Calculated properties

Al$_4$AgPd$_3$La$_2$ in P$\bar{4}$m2, #115 by DFT-r2SCAN => shear modulus 19.6 GPa, Young's modulus E 55.1 GPa, Poisson ratio 0.41, crystal density 6.71 g/cm3, bulk modulus (K) 98.7 GPa, universal elastic anisotropy (A$_U$) 3.9
ZnFeSb$_2$ in P$\bar{3}$m1, #164 by DFT-r2SCAN => shear modulus 32.1 GPa, Young's modulus E 82.9 GPa, Poisson ratio 0.29, crystal density 7.33 g/cm3, bulk modulus (K) 65.7 GPa, universal elastic anisotropy (A$_U$) 0.25
RhSc$_3$Si$_3$ in Pnma, #62 by DFT-r2SCAN => shear modulus 82 GPa, Young's modulus E 202 GPa
CrNb$_4$C$_4$ in I4/m, #87 by DFT-PBEsol => shear modulus 173 GPa, Young's modulus E 424 GPa
Sr3Mn2NbO9 in P-3m1 by r²SCAN+U => shear modulus 107 GPa, Young's modulus E 266 GPa, Poisson ratio 0.24, crystal density 5.64 g/cm3, bulk modulus (K) 173 GPa, universal elastic anisotropy (A$_U$) 0.00
Sn2AsTe in R-3m by r²SCAN+rVV10 => shear modulus 21.7 GPa, Young's modulus E 58.1 GPa, Poisson ratio 0.34, crystal density 6.74 g/cm3, bulk modulus (K) 59.3 GPa, universal elastic anisotropy (A$_U$) 1.1
SrCa3Ag8 in R3m by DFT-r2SCAN => shear modulus 15.5 GPa, Young's modulus E 42.8 GPa, Poisson ratio 0.38, crystal density 6.56 g/cm3, bulk modulus (K) 57.4 GPa, universal elastic anisotropy (A$_U$) 0.31
Mg2As2O7 in C2 by DFT-r2SCAN => shear modulus 55 GPa, Young's modulus E 143 GPa